Calculated properties

AlNi6Hf (P-6m2) by DFT-PBEsol (remark: without LO-TO splitting) => top zone-centre optical mode 309 1/cm
C2H3BF4LiN (P21/c) by r2SCAN+rVV10 => Vzz at the Li nucleus -0.112 ×10²¹ V/m², Li quadrupolar asymmetry parameter ηQ 0.71, Li quadrupolar coupling constant CQ (absolute value) 0.108 MHz, Li NQR frequency ν_NQR (highest line) 0.058 MHz, Vzz at the B nucleus -0.38 ×10²¹ V/m², B quadrupolar asymmetry parameter ηQ 0.18
AlFe2B2 MAB phase, (041) surface plane by DFT-PBEsol => electron work function 4.97 eV
C4H2N5NaO (P21/c) by DFT-HSE06 => computed direct gap Eg^dir 5.13 eV, computed band gap with SOC 5.05 eV
CuTlTeSe3 (Cmcm) by r2SCAN+rVV10 => density of states at the Fermi energy including spin-orbit interaction 0.33 per eV per atom
Ga2Sc2La2O (I4/mmm) by DFT-r2SCAN => imaginary dielectric function ε2 (interband only) at 0.5 eV 20, imaginary dielectric function ε2 (interband only) at 0.75 eV 38, imaginary dielectric function ε2 (interband only) at 1 eV 39, imaginary dielectric function ε2 (interband only) at 1.25 eV 31, imaginary dielectric function ε2 (interband only) at 1.5 eV 20, imaginary dielectric function ε2 (interband only) at 2 eV 15
Ta5Te8 (C2/m) by r2SCAN+rVV10 => density of states at the Fermi energy including spin-orbit interaction 0.40 per eV per atom
SiTe2 (I-42d) by r2SCAN+rVV10 => ΔHf -0.08 eV per atom
WTl2CsCl8 (P2/m) by r2SCAN+U+rVV10 => effective mass mn* for electrons 9° away from the a axis 1.4 m_e, me* at 9° from the ab-plane normal 4.4 m_e
Pt3Ta (P63/mmc), no spin by DFT-r2SCAN => ΔHf -0.74 eV per atom
vacancy-ordered double perovskite Rb2TeCl6 (Fm-3m) by r2SCAN+rVV10 => minimum tellurium–chlorine bond distance d_min 2.54 Å, minimum rubidium–chlorine bond distance d_min 3.59 Å
PtSc2As (Amm2) by DFT-r2SCAN => arsenic 4p occupation number per atom 4.1, centroid of the occupied As 4p PDOS (EF = 0) -3.89 eV
Hf3S4 (Pnnm) by DFT-r2SCAN => ΔHf -1.71 eV per atom
CsSrC2O6 (C2/c) by DFT-r2SCAN => μ0M 0.070 T, spin polarization P at the Fermi energy -100 %
Cr (100)/BeO (10-10) by r2SCAN+rVV10 (remark: this method failed a lab check: work of separation) => work of separation (WoS) 1.06 J/m^2
Ni2Fe4GeSi (P-4m2) by DFT-r2SCAN => Fe 3d partial density of states at the Fermi level per eV per Fe atom 0.38, Ni 3d partial density of states at the Fermi level per eV per Ni atom 0.55, Ge 4s partial density of states at the Fermi level per eV per Ge atom 0.036, Ge 4p partial density of states at the Fermi level per eV per Ge atom 0.23, Si 3p partial density of states at the Fermi level per eV per Si atom 0.23
alpha-Gd2NCl3 by DFT-r2SCAN => convex hull distance ΔE_hull 0.0 meV/atom, cohesive energy Ec 5.21 eV per atom, calculated density 5.34 g/cm3
AuNb (P4/mmm) by DFT-r2SCAN => V/N 17.4 Å³/atom
Co2B (I4/mcm) by PBEsol+DMFT => largest screened d-shell local moment in the paramagnetic phase 0.421 μ_B, highest instantaneous on-site magnetic moment of the d electrons 1.482 μ_B, quasiparticle mass renormalization 1.728
NaVO2F2 (P21) by DFT-r2SCAN (remark: signs depend on the cell's orientation) => piezoelectric constant d14 0.4 pC/N, piezoelectric constant d16 -0.1 pC/N, piezoelectric constant d21 -15.6 pC/N, piezoelectric constant d22 31.4 pC/N, piezoelectric constant d23 -4.2 pC/N, piezoelectric constant d25 -2.8 pC/N
NiIr2Si (I4/mcm) by DFT-r2SCAN => computed band gap with SOC 0.00 eV
AsTeAt (P3m1) by r2SCAN+rVV10 => effective mass of electrons 0.25 m_e
Co4Mn3Ge (I4/mmm) by DFT-r2SCAN => V/N 11.5 Å³/atom
C12H15IO6 (P21) by r2SCAN+rVV10 => mean C Bader volume 8.4 Å^3, mean H Bader volume 5.0 Å^3, mean O Bader volume 14.5 Å^3, mean I Bader volume 40.9 Å^3